With DFT-r2SCAN, we obtain for Zr$_{2}$Ir$_{2}$Zn [Immm] a wavelength of the dip in R(λ) of 540 nm and a reflectance R(λ$_{dip}$) of 41 %.

Calculations on Sc$_{4}$TaIr$_{5}$ [P4/mmm] with DFT-r2SCAN yield a wavelength of the dip in R(λ) of 410 nm and a reflectance R(λ$_{dip}$) of 35 %.

Calculations on Mg$_{4}$Ag$_{15}$Al [P4/mmm] with DFT-r2SCAN yield a wavelength of the dip in R(λ) of 470 nm and a reflectance R(λ$_{dip}$) of 53 %.

Calculations on ZrAu4In [Cmmm] with DFT-r2SCAN yield a wavelength of the dip in R(λ) of 700 nm and a reflectance R(λ$_{dip}$) of 52 %.

With r²SCAN+rVV10, we obtain for Ca2RhB [R3m] a wavelength of the dip in R(λ) of 660 nm and a reflectance R(λ$_{dip}$) of 50 %.

With DFT-r2SCAN, we obtain for Sc6Ag5Zn [Immm] a wavelength of the dip in R(λ) of 540 nm and a reflectance R(λ$_{dip}$) of 34 %.

With DFT-r2SCAN, we obtain for BaAgAl$_{2}$Sn [I4mm] a wavelength of the dip in R(λ) of 510 nm and a reflectance R(λ$_{dip}$) of 52 %.

With DFT-r2SCAN, we obtain for Ba$_{2}$BiCuO$_{6}$ [I4/mmm] a wavelength of the dip in R(λ) of 440 nm and a reflectance R(λ$_{dip}$) of 17 %.

With DFT-r2SCAN, we obtain for Mg5In4Bi [P4/mmm] a wavelength of the dip in R(λ) of 480 nm and a reflectance R(λ$_{dip}$) of 74 %.

Calculations on LaAgAuSi2 [I-4m2] with DFT-r2SCAN yield a wavelength of the dip in R(λ) of 690 nm and a reflectance R(λ$_{dip}$) of 44 %.

Calculations on YbPdSb [Pnma] with DFT-r2SCAN yield a wavelength of the dip in R(λ) of 600 nm and a reflectance R(λ$_{dip}$) of 33 %.

Calculations on LaAu$_{4}$Sb [F$\bar{4}$3m] with DFT-r2SCAN yield a wavelength of the dip in R(λ) of 610 nm and a reflectance R(λ$_{dip}$) of 55 %.

Calculations on IrPtGe$_{4}$ [I4$_{1}$/amd] with DFT-r2SCAN yield a wavelength of the dip in R(λ) of 500 nm and a reflectance R(λ$_{dip}$) of 47 %.

With DFT-r2SCAN, we obtain for MgZr$_{2}$In [I4/mmm] a wavelength of the dip in R(λ) of 580 nm and a reflectance R(λ$_{dip}$) of 47 %.

With r²SCAN+rVV10, we obtain for InZrSe$_{2}$ [P$\bar{3}$m1] a wavelength of the dip in R(λ) of 670 nm and a reflectance R(λ$_{dip}$) of 30 %.

With DFT-r2SCAN, we obtain for Ti$_{4}$ZnGeC$_{2}$ [P$\bar{6}$m2] a wavelength of the dip in R(λ) of 410 nm and a reflectance R(λ$_{dip}$) of 41 %.